DFT results

According to HSE06 hybrid DFT, the point defect Cl_N in glassy Si40N40O20 (remark: this method failed its lab check in oxides; a learned potential made the glass) has a site-to-site standard deviation of the ε(0/-1) transition level relative to the valence band maximum of 0.33 eV and a site-to-site standard deviation of the ε(+2/0) transition level relative to the valence band maximum of 0.23 eV. At the HSE06 hybrid DFT level, the point defect Tl_Zr in glassy O66.67Zr33.33 (remark: this method failed its lab check; a learned potential made the glass) shows a site-to-site standard deviation of the ε(0/-1) transition level relative to the valence band maximum of 0.26 eV, a site-to-site standard deviation of the ε(-1/-2) transition level relative to the valence band maximum of 0.57 eV, a site-to-site standard deviation of the ε(-2/-3) transition level relative to the valence band maximum of 0.40 eV and a site-to-site standard deviation of the ε(-1/-3) transition level relative to the valence band maximum of 0.42 eV.